| Formula | Space group | Functional | Volume of the unit cell (Z = 2) [Å³] |
|---|---|---|---|
| Ni4CuAgAl2 | Cmmm | LDA | 184.9 |